r2SCAN meta-GGA run on AgFeTiS4 (space group Imma) finished: magnetic moment per formula unit = 0.00 μB
DFT-LDA run on orthorhombic Fe7 Ni1 (space group No. 47) (remark: another spin order may be lower) finished: magnetic moment per formula unit = 18.09 μB
r2SCAN meta-GGA run on orthorhombic Cd1 Na1 Pb1 (space group No. 62) finished: magnetic moment per formula unit = 0.00 μB
r2SCAN+U run on KVSi2O6 (space group C2/c) finished: magnetic moment per formula unit = 2.0 μB
r2SCAN meta-GGA run on tetragonal Co1 Ga2 Se4 (space group No. 82) finished: magnetic moment per formula unit = 0.00 μB
r2SCAN meta-GGA run on rhombohedral In1 N3 W1 (space group No. 148) finished: magnetic moment per formula unit = 0.00 μB
r2SCAN meta-GGA run on monoclinic Mo1 Si4 V1 (space group No. 3) finished: magnetic moment per formula unit = 0.00 μB
r2SCAN+rVV10 run on orthorhombic Al2 Li1 Pt2 Ra1 (space group No. 65) finished: magnetic moment per formula unit = 0.00 μB
r2SCAN+U run on Sr2Cu2GaAlO7 (space group Ima2) finished: magnetic moment per formula unit = 0.00 μB
r2SCAN+rVV10 run on orthorhombic Cu1 Mn1 P1 (space group No. 62) finished: magnetic moment per formula unit = 0.00 μB
r2SCAN meta-GGA run on monoclinic Pt1 Sc2 Sn1 (space group No. 11) finished: magnetic moment per formula unit = 0.00 μB
r2SCAN meta-GGA run on orthorhombic Mg2 O4 Pd1 (space group No. 65) finished: magnetic moment per formula unit = 0.00 μB
HSE06 hybrid DFT run on orthorhombic Al2 Mg2 O5 (space group No. 51) finished: magnetic moment per formula unit = 0.00 μB
HSE06 hybrid DFT run on monoclinic Al4 Hf1 O8 (space group No. 12) finished: magnetic moment per formula unit = 0.00 μB
r2SCAN+rVV10 run on rhombohedral Cu1 Ge1 Sb1 Te1 (space group No. 160) finished: magnetic moment per formula unit = 0.00 μB
r2SCAN meta-GGA run on CsBaVO4 (space group P212121) finished: magnetic moment per formula unit = 0.00 μB
r2SCAN+rVV10 run on orthorhombic Ag1 Cu1 Na4 Sb2 (space group No. 38) finished: magnetic moment per formula unit = 0.00 μB
r2SCAN meta-GGA run on trigonal Co2 Ni1 (space group No. 164) finished: magnetic moment per formula unit = 4.27 μB
r2SCAN meta-GGA run on orthorhombic Ga3 Ni1 Ti4 (space group No. 25) finished: magnetic moment per formula unit = 1.15 μB
MS-PBEl run on IrCo2GeSi2 (space group Amm2) (remark: another spin order may be lower) finished: magnetic moment per formula unit = 1.27 μB
r2SCAN meta-GGA run on KBa3Ca12Nb16O48 (space group Fm-3) finished: magnetic moment per formula unit = 0.00 μB
DFT (PBEsol) run on orthorhombic Ni5 Sc1 (space group No. 65) finished: magnetic moment per formula unit = 0.94 μB
r2SCANh run on triclinic Cd1 In16 O40 Sr15 (space group No. 1) finished: magnetic moment per formula unit = 0.00 μB
r2SCAN meta-GGA run on cubic Be2C (beryllium carbide) (space group No. 225) finished: magnetic moment per formula unit = 0.00 μB